crystal & space group & functional & result \\
\hline
HgZrF6 & Fm-3m & r²SCAN & ΔHf -3.08 eV per atom \\
Li₂AlO₄B & P2₁/c & r²SCAN & static dielectric constant 5.5 \\
Sn₈In₃Sr₃ & Immm & r²SCAN & ε1 at 633 nm -12; ε″(633 nm) 25 \\
actinium sesquioxide (Ac₂O₃) & C2/m & r²SCAN & computed E_gap 3.82 eV \\